DFT results

With r2SCAN, we obtain for Y3PdGe3 (C2/m) an Y 4d PDOS per atom integrated over occupied states of 2.1, an occupied Y 4d band centre relative to EF of -2.22 eV, a Pd 4d PDOS per atom integrated over occupied states of 9.3, an occupied Pd 4d band centre relative to EF of -3.54 eV, a Ge 4s PDOS per atom integrated over occupied states of 1.3 and an occupied Ge 4s band centre relative to EF of -8.81 eV.
With r²SCAN + spin-orbit coupling, we obtain for monoclinic As2 Ge3 P1 (C2/m, No. 12) (remark: The undoped crystal's own electrons and holes change the coefficient by 10 μV/K or more up to 10¹⁸ per cm³ at 600 K and up to 10¹⁹ at 900 K, and the second set's often at heavier doping and lower temperature too. Those values hang on the gap, and on giving electrons and holes the same relaxation time. r2SCAN usually makes a gap too narrow. HSE06 gives these bands a gap of 0.98 eV) an intrinsic Seebeck coefficient at 900 K of -40 uV/K.
Calculations on MgNpCl6 (R-3) with r²SCAN+rVV10 yield an electron effective mass of 13.00 m0.
With r²SCAN with HSE06 band edges, we obtain for a Zn-site vacancy in hexagonal Ba1 C1 F2 O3 Zn1 (P63/m, No. 176) a double acceptor level (-/2-) above Ev of 2.44 eV and a double acceptor level (-/2-) below Ec of 4.71 eV.
With r²SCAN+rVV10, we obtain for C12H12O7 (P-1) a shortest H–O bond length of 1.01 Å, a shortest C–H bond length of 1.08 Å, a shortest C–O bond length of 1.22 Å and a distance between nearest carbon atoms of 1.38 Å.
Calculations on Ca3Mg2 (P4/mbm) with r2SCAN yield an imaginary part of the dielectric constant due to interband transitions at 3 eV of 1.9 and an imaginary part of the dielectric constant due to interband transitions at 5 eV of 3.2.
Calculations on monoclinic potassium indium iodide KIn5I6 (C2/m, No. 12) with r²SCAN+rVV10 yield a shortest In–I bond length of 3.44 Å and a shortest K–I bond length of 3.46 Å.
With HSE06, we obtain for a Cd-site vacancy in orthorhombic Cd4 O1 S3 (Pmn21, No. 31) (site 4b at 0.23 0.68 0.0) a transition level (0/2-) above Ev of 1.21 eV and a transition level (0/2-) below Ec of 0.56 eV.
With r²SCAN+rVV10, we obtain for rhombohedral thallium niobium oxide TlNbO3 (R-3, No. 148) an energy of exfoliation of 19.3 meV/Å², an E_exf of 48 meV atom⁻¹ and an ionization potential of the 2D sheet of 5.79 eV.
Calculations on ZrFeSi (Pnma) with r2SCAN yield a density of states at the Fermi energy of 0.25 per eV per atom.
Calculations on Lu2CI2 (P-3m1) with r²SCAN+rVV10 yield a mean atomic volume of 25.2 Å³/atom.
With DD-r²SCANH, we obtain for trigonal Ca3 Hf1 Mn1 O9 Ti1 (P3m1, No. 156) a maximum spin magnetic moment on a single atom of 2.856 μ_B.